According to r2SCAN meta-GGA, Au2Ba5Sb [I4/mcm, #140] has a K0 of 25 GPa.
According to r2SCAN+D4, Reuss's bound, as under hydrostatic pressure, Be4Si2O7(OH)2 [Cmc21] has a K0 of 73 GPa. As measured, Be4Si2O7(OH)2 (Cmc21) has a bulk modulus of 70 GPa (bertrandite, single crystal, isothermal, static compression).
According to r2SCAN+rVV10, Sn5SbTe4 [I4/m, #87] has a K0 of 48 GPa.
According to SevenNet-0 (machine-learned potential), Ga2Zr6CN [Amm2, #38] (2 + 2 superlattice) has a K0 of 118 GPa.
According to r2SCAN meta-GGA, Er2Os2Al [Immm] has a K0 of 130 GPa.
At the r2SCAN+rVV10 level, SnBa2AsP [P21/m, #11] shows a K0 of 35 GPa.
At the r2SCAN+rVV10 level, C12H16NiO2S8 [P-1, #2] shows a K0 of 12 GPa.
At the r2SCAN meta-GGA level, Sr2RhAg [P21/m] shows a K0 of 38 GPa.
According to r2SCAN meta-GGA, PtFeTaTi [F-43m, #216] has a K0 of 199 GPa.
According to DFT (PBEsol), YAlO3 [P21/m] has a K0 of 144 GPa. In experiments on YAlO3 (Pnma), the bulk modulus is 192 GPa.
At the r2SCAN+U level, Fe4DyBaO7 [P1, #1] shows a K0 of 111 GPa.
According to r2SCAN+rVV10, ZrNaRbS3 [C2/c, #15] has a K0 of 31 GPa.
At the r2SCAN meta-GGA level, GaAu2Sb [R3m, #160] shows a K0 of 89 GPa.
According to r2SCAN meta-GGA, PtCo2Y3 [P4/mmm, #123] has a K0 of 90 GPa.
At the r2SCAN+rVV10 level, Ag2CdGeTe2Se2 [Fmm2] shows a K0 of 48 GPa.
At the r2SCAN+rVV10 level, tin sesquiselenide [R-3m, #166] shows a K0 of 36 GPa.
At the PET-OMat-S (machine-learned potential) level, InCu5P [P4/mmm, #123] shows a K0 of 110 GPa.
At the r2SCAN+rVV10 level, RbBr4 [P1, #1] shows a K0 of 12 GPa.
At the HSE06 hybrid DFT level, Al3MgEu [I-4m2, #119] shows a K0 of 51 GPa.
According to MACE-MPA-0 (machine-learned potential), InZnGeAs3 [Cm, #8] has a K0 of 56 GPa.
According to r2SCAN+rVV10, Pd15MnSe31I [P1, #1] has a K0 of 39 GPa.
According to PET-MAD-S 1.6 (machine-learned potential), ZrHfCN [Pmma, #51] has a K0 of 227 GPa.
At the r2SCAN meta-GGA level, Zn5Eu [P6/mmm, #191] shows a K0 of 72 GPa.
According to r2SCAN meta-GGA, dibarium silicide [Pnma, #62] has a K0 of 24 GPa.
According to r2SCAN meta-GGA, Sn3La5I [P63/mcm, #193] has a K0 of 52 GPa.
According to r2SCAN+rVV10, LiBa2Rh [R3m] has a K0 of 17 GPa.
At the r2SCAN meta-GGA level, FeCr3B2 [Fmm2, #42] shows a K0 of 249 GPa.
At the r2SCAN meta-GGA level, Rh3FeZr8 [C222, #21] shows a K0 of 121 GPa.
At the r2SCAN meta-GGA level, ZrSc3As4 [P4/mmm, #123] shows a K0 of 101 GPa.
At the r2SCAN meta-GGA level, ZIS [I-4, #82] shows a K0 of 39 GPa.
According to r2SCAN meta-GGA, high-temperature clinoenstatite (MgSiO3) [C2/c] has a K0 of 120 GPa. In experiments on it, the bulk modulus is 104 GPa (clinoenstatite HP-C2/c, high-pressure phase).
At the r2SCAN+U level, TiGaF6 [P-1, #2] shows a K0 of 29 GPa.